Simulation summary

Within GFN1-xTB (tight binding), rhombohedral Ga3AlP3Sb (#160) (remark: without LO-TO splitting) is found to have an ω_max(Γ) of 381 cm-1.
Within LDA, trigonal Cd3ZnSe2Te2 (#156) is found to have a heat of formation of -0.44 eV atom⁻¹.